Ir₂MgAl (space group #123) was studied in LDA, where its volume of the unit cell equals 54.19 Å³, its number of atoms in the cell equals 4 and its volume per atom equals 13.55 Å³.
Na₃CuI₄ (space group #166) was studied in PBE, where its volume of the unit cell (hexagonal axes) equals 754.8 Å³ and its number of formula units Z equals 3.